DFT results

Task: estimate the r2SCAN+U result for Cr2VO5 (Cm).
Answer: unit-cell volume (16 atoms) 174.4 Å³ and volume per atom 10.90 Å³

Task: estimate the r²SCAN result for TaGa2Ge2 (No. 51).
Answer: unit-cell volume (Z = 16) 1447 Å³

Q: What does r²SCAN give for CdMnS2 (No. 156)?
A: The unit-cell volume is 93.84 Å³ and the number of atoms in the cell is 4.

Q: What does PET-OMAD-S (machine-learned potential) give for ordered Sn0.5Si0.5C (No. 115)?
A: The unit-cell volume is 51.53 Å³, the number of atoms in the cell is 4 and the volume per atom is 12.88 Å³.

Task: estimate the PBE result for CdZnSe2 (No. 156).
Answer: unit-cell volume 106.6 Å³ and number of formula units Z 1

Task: estimate the PBEsol result for Sr2TiMnO6 (No. 123).
Answer: unit-cell volume 112.6 Å³ and number of formula units Z 1

Task: estimate the r2SCAN+rVV10 result for ErTmH2I4 (P-6m2).
Answer: unit-cell volume (8 atoms) 205.7 Å³

Task: estimate the PBE result for Al5NP4 (No. 44).
Answer: unit-cell volume 367.1 Å³ and number of atoms in the cell 20

Task: estimate the AM05 result for PtNi2 (No. 164).
Answer: unit-cell volume (Z = 1) 36.52 Å³

Q: What does PBEsol give for TaW3 (P4/nmm)?
A: The unit-cell volume is 128.7 Å³ and the number of atoms in the cell is 8.

Q: What does PET-OMat-S (machine-learned potential) give for Nb4SbAsP2 (Pc)?
A: The unit-cell volume is 287.1 Å³, the number of atoms in the cell is 16 and the volume per atom is 17.95 Å³.

Task: estimate the PET-MAD-S 1.6 (machine-learned potential) result for MoWTi2O8 (No. 8).
Answer: unit-cell volume 293.0 Å³, number of formula units Z 2 and volume per atom 12.21 Å³

Q: What does HSE06 give for YGe2 (No. 70)?
A: The unit-cell volume is 520.2 Å³ and the number of formula units Z is 8.

Task: estimate the r²SCAN result for Co3BSn (No. 221).
Answer: unit-cell volume 56.22 Å³ and number of formula units Z 1

Task: estimate the PET-OMAD-S (machine-learned potential) result for Zr2Ta3Cr (No. 166).
Answer: unit-cell volume (hexagonal axes, Z = 3) 330.7 Å³

Task: estimate the r²SCAN result for Zr3Ti3GaBiSb (No. 174).
Answer: unit-cell volume (Z = 1) 183.1 Å³ and volume per atom 20.34 Å³